First-principles data

Task: estimate the r²SCAN shifted to the HSE06 gap result for Ag<sub>2</sub>LiPS<sub>4</sub> (I-42m).
Answer: index of refraction at 589 nm for light polarized perpendicular to the c-axis 2.41 and n<sub>c</sub>(589 nm) 2.55

Task: estimate the r²SCAN+rVV10 shifted to the HSE06 gap result for C<sub>18</sub>H<sub>16</sub>Cl<sub>2</sub>N<sub>4</sub>O<sub>2</sub>S<sub>2</sub> (P-1).
Answer: refractive index n at 45° from [010] (λ = 589 nm) 1.63, refractive index at 589 nm nearly normal to the bc plane 2.04 and principal index of refraction at λ = 589 nm with vibration direction 44° from c 2.15